Computed values

GaLiGeSe4 [I-4]; PBEsol; bulk elastic modulus 28 GPa
Y4SbTe3 [Cmmm]; r²SCAN+rVV10; bulk elastic modulus 66 GPa